BaB2O4 (space group C2) by r²SCAN => calculated band gap 5.2 eV; vs lab value: BaB2O4 (R3c): band gap 6.2 eV (direct)
BeBO3 (space group #13) by PBE => calculated band gap 0.0 eV
LiY3SiSe6S (space group P21) by HSE06 => calculated band gap 2.7 eV
Cs3CoBr5 (space group #140) by HSE06 => calculated band gap 4.2 eV
Ta5Zn18 (space group C2/m) by r²SCAN => calculated band gap 0.0 eV
InBP2 (space group P3m1) by WC => calculated band gap 0.0 eV
MgSO4 (space group #63) by PBE => calculated band gap 5.5 eV
ordered CdSe0.5Te0.5 (space group #156), (11-20) surface, 6.6 Å film by PBEsol => calculated band gap 1.8 eV